| formula | symmetry | method | remark | result |
|---|---|---|---|---|
| Ag2ZnSnSeS3 | Cm | r²SCAN+rVV10 | - | magnetic moment 0.00 μB/formula unit |
| C15 Fe₂Y | Fd-3m, No. 227 | HSEsol | - | net magnetic moment 3.91 μB/formula unit |
| CoGe | P6₃/mcm, No. 193 | r2SCAN | - | magnetic moment per formula unit 0.00 μB |
| Cl₅Mn₄P | I4₁/amd, No. 141 | r²SCAN+U | - | magnetic moment 0.00 μB/formula unit |
| Cs₂H₆LiMn | P-3m1, No. 164 | r2SCAN | the magnetic order is undecided | magnetic moment 0.00 μB per formula unit |
| InNd₂Ni₂ | P4/mbm, No. 127 | r2SCAN | 4f moments left out | total magnetization 0.00 μB per formula unit |
| Au₂BiMg₃ | P4/mmm, No. 123 | r2SCAN | - | total spin moment 0.00 μB/formula unit |
| AlF₆LiNa₂ | I4₁22, No. 98 | r²SCAN+rVV10 | - | total spin moment 0.00 μB/formula unit |
| MnWF5 | I-4 | r²SCAN+U | - | total magnetization 0.00 μB per formula unit |
| Be₁₅Cu₈Ga₈HgTe₃₂ | P-4, No. 81 | HSEsol | - | total magnetic moment 0.00 μB per formula unit |
| rutile PdF2 | P42/mnm | HSE06 | - | total spin moment 0.00 μB per formula unit |
| VZn3 | Fmmm | WC | another spin order may be lower | net moment per formula unit 2.17 μB |
| FeNiSi₂ | P1, No. 1 | r2SCAN | the magnetic order is undecided | magnetic moment per formula unit 0.00 μB |
| CaMn₆Sn₆ | P6/mmm, No. 191 | r2SCAN | - | total spin moment 0.00 μB per formula unit |
| Al₂CoRh | P4/mmm, No. 123 | LDA (VWN) | - | magnetic moment 0.00 μB/formula unit |
| NiSb₄Sn₃ | I-42m, No. 121 | HSE06+D3 | - | total spin moment 0.00 μB/formula unit |
| orthorhombic CuGeO₃ | Pmma, No. 51 | r²SCAN+U | - | total magnetic moment 0.00 μB per formula unit |
| F₆KNaSi | F-43m, No. 216 | r2SCAN | - | net magnetic moment per f.u. 0.00 Bohr magnetons |
| HfTaSe | P4/mmm | r²SCAN+rVV10 | - | total spin moment 0.00 μB/formula unit |
| Sc5N4F | I4/m | r2SCAN | - | net magnetic moment 0.00 μB per formula unit |
| C₆CrNb₂Ta₃ | P3m1, No. 156 | PBEsol+SOC | another spin order may be lower | total magnetic moment 1.59 μB/formula unit |
| B₂Fe₂Mg | I4/mmm, No. 139 | r2SCAN | - | net magnetic moment 0.00 μB per formula unit |
| AsMnNa | P-62m, No. 189 | r2SCAN | - | total magnetic moment 0.00 μB per formula unit |
| PbPt2O6 | P-31m | r2SCAN | - | total magnetic moment 0.00 μB per formula unit |
| CuIO₂Ra₂ | R-3m, No. 166 | r²SCAN+rVV10 | - | magnetic moment 0.00 μB/formula unit |
| CrH₆Rb₃ | Fm-3m, No. 225 | PBEsol | other calculations of this phase find no net moment | magnetic moment per formula unit 3.0 μB |
| GeN₆Sr₇ | Pbcn, No. 60 | r2SCAN | - | total magnetic moment 0.00 μB/formula unit |
| Cu₂NiV | I-4m2, No. 119 | r2SCAN | another spin order may be lower | magnetic moment 1.57 μB per formula unit |
| Cr₂O₇Sr₂ | P-1, No. 2 | r²SCAN+U | - | total magnetization 2.00 μB per formula unit |
| AuCa₂Pd | Amm2, No. 38 | r2SCAN | - | net moment per formula unit 0.00 μB |
| CoLa₂NiRu₂ | C2/m, No. 12 | optPBE-vdW | another spin order may be lower | total magnetic moment 1.13 μB/formula unit |
| CoCu₄O₅ | P3m1, No. 156 | LDA | another spin order may be lower | net moment per formula unit 2.69 μB |